DFT-r2SCAN predicts that palladium copper arsenide (Pd<sub>4</sub>CuAs<sub>2</sub>) (P4/mmm) has an occupation n_4d per Pd atom of 9.2, a band center ε_4d − E<sub>F</sub> of occupied Pd states of -3.25 eV, an occupation n_3d per Cu atom of 9.8, a band center ε_3d − E<sub>F</sub> of occupied Cu states of -2.64 eV, an occupation n_4s per As atom of 1.7 and a band center ε_4s − E<sub>F</sub> of occupied As states of -11.69 eV.

DFT-r2SCAN predicts that calcium manganese ruthenium arsenide (CaMnRuAs<sub>2</sub>) (I-4m2) has an occupation n_3d per Mn atom of 5.7, a band center ε_3d − E<sub>F</sub> of occupied Mn states of -3.02 eV, an occupation n_4d per Ru atom of 7.5, a band center ε_4d − E<sub>F</sub> of occupied Ru states of -2.66 eV, an occupation n_4s per As atom of 1.7 and a band center ε_4s − E<sub>F</sub> of occupied As states of -11.91 eV.

r2SCAN+U predicts that Ni5(SeO3)4Br2 (P-1) has an occupation n_3d per Ni atom of 8.2, an occupied Ni 3d band center relative to the valence band maximum of -2.77 eV, an occupation n_4p per Se atom of 2.1, an occupied Se 4p band center relative to the valence band maximum of -5.06 eV, an occupation n_4p per Br atom of 5.6 and an occupied Br 4p band center relative to the valence band maximum of -1.11 eV.

DFT-r2SCAN gives scandium germanide (Sc<sub>4</sub>Ge<sub>3</sub>) (I-43d) an occupation n_3d per Sc atom of 1.8, a band center ε_3d − E<sub>F</sub> of occupied Sc states of -2.09 eV, an occupation n_4s per Ge atom of 1.4, a band center ε_4s − E<sub>F</sub> of occupied Ge states of -8.67 eV, an occupation n_4p per Ge atom of 3.4 and a band center ε_4p − E<sub>F</sub> of occupied Ge states of -2.44 eV.

r2SCAN+rVV10 gives AmTc2O8 (P-3m1) an occupation n_2p per O atom of 4.6 and a band center ε_2p − E<sub>F</sub> of occupied O states of -5.04 eV.

DFT-r2SCAN gives scandium tungsten carbide (ScWC<sub>2</sub>) (R-3m) an occupation n_3d per Sc atom of 1.9, an occupation n_5d per W atom of 4.5, an occupation n_2p per C atom of 3.4 and a band center ε_2p − E<sub>F</sub> of occupied C states of -3.88 eV.

DFT-r2SCAN gives La3CoIn (P1) an occupation n_5d per La atom of 2.3, a band center ε_5d − E<sub>F</sub> of occupied La states of -1.51 eV, an occupation n_4f per La atom of 0.2, a band center ε_4f − E<sub>F</sub> of occupied La states of -1.34 eV, an occupation n_3d per Co atom of 7.9 and a band center ε_3d − E<sub>F</sub> of occupied Co states of -1.84 eV.

r2SCAN+rVV10 predicts that potassium uranium sulfide (KUS<sub>3</sub>) (Pm-3m) has an occupation n_3p per K atom of 6.0, an occupied K 3p band center relative to the valence band maximum of -13.28 eV, an occupation n_6d per U atom of 2.7, an occupation n_5f per U atom of 2.9, an occupied U 5f band center relative to the valence band maximum of -1.10 eV and an occupation n_3p per S atom of 4.5.